Computed values

r2SCAN, harmonic, at constant volume gives Li4ZnPF3 (Cmcm) a lattice specific heat at 298 K in the harmonic approximation (r2SCAN) of 188.1 J/(mol K).

PET-OMAD-S (machine-learned potential) gives B2 AuMg (Pm-3m, No. 221) an orientation-averaged linear thermal expansion coefficient αL(300 K) of 21.17 ppm/°C, a Grüneisen coefficient at a temperature of 300 K of 2.389, an isobaric heat capacity at 300 K of 49.34 J/(mol K) and a S_298.15 of 81.02 J/(mol K). In the lab, AuMg (Pm-3m) shows a heat capacity of 49.8 J/(mol K) (290 to 373 K, mean over 17-100 C).